First-principles data

crystal; space group; case; method; remark; result
KNbₓSb₁₋ₓO₃ (x = 0.5)/KTaO₃ heterostructure on a (001) K₀.₅Ag₀.₅TaO₃ substrate; -; -; a dielectric-dependent hybrid+SOC; this method failed a lab check: barrier for electrons; conduction band offset (KTaO₃ relative to KNb₀.₅Sb₀.₅O₃) -0.623 eV
TaFeBa₂O₆; P4/mmm; +0.8% biaxial strain in the (001) plane; PET-OMat-S (machine-learned potential); not the ground state; "energy relative to the unstrained structure 1.630 meV per atom; average in-plane normal stress (+ tensile, − compressive) 2.322 GPa"
AcBaH₄; P4/mmm; wavelength: 633, thickness: 10; r²SCAN; -; "smallest principal value of ħω_p 3.32 eV; ωp,mid/ωp,max (principal values) 1; transparency bandwidth above the lowest plasmon energy 0.75 eV; optical reflectivity at a wavelength of 633 nm 5 %; −ε1/ε2 at 633 nm 0.00; CIELAB L* 38"
amorphous TeO2; -; interstitial O; HSE06; "this method failed its lab check; a learned potential made the glass"; "standard deviation of the (0/-1) charge transition level above the VBM across sites 0.15 eV; standard deviation of the (-1/-2) charge transition level above the VBM across sites 0.23 eV; standard deviation of the (0/-2) charge transition level above the VBM across sites 0.17 eV"
HfCoCu; Cmcm; -; r²SCAN; -; magnetic moment per atom 0.0 μB/atom
Au₄Tl₂S₃; Pmmn; -; r²SCAN; -; magnetic moment per atom 0.0 μB/atom
ErDyRb₂Se₄; P2/m; -; r2SCAN+rVV10; -; "electron effective mass along [010] 0.46 mₑ; electron effective mass along a direction 3° from [100] 0.47 mₑ; electron mass 3° off the ab-plane normal 0.68 mₑ"
Co₆WNb; P-6m2; neutral C interstitial (Cᵢ), 24-atom cell, from the pure elements; HSE06; doubtful: it includes the strain energy of another functional's geometry; formation energy -4.0 eV
BiGaO3; Pcca; O vacancy, site 4c at 0 0.36 0.25, in the growth that favours it most; r2SCAN with HSE06 band edges; "further charges may be stable; The perfect crystal gains by a distortion that a defect or a carrier set off in another calculation, so it is probably unstable at 0 K, and these numbers are for the undistorted form"; "formation energy in the +2 charge state with the Fermi level at the valence band maximum -3.37 eV; formation energy in the 0 charge state with the Fermi level at the valence band maximum 2.27 eV"
InPd₆W; P4/mmm; -; r²SCAN; -; ΔEf -0.2 eV per atom
MnNaCs₂F₆; C2/m; (001) face, terminated by half a layer of Na over Cs, from the bulk band edges; r2SCAN+U; -; surface electron affinity (EA) 2.8 eV
InZn₂AgS₄; I-42m; antisite Zn on the In sublattice (ZnIn); r2SCAN with HSE06 band edges; further charges may be stable; "(+/-) CTL above the VBM 0.16 eV; (+/-) CTL below the CBM 2.02 eV"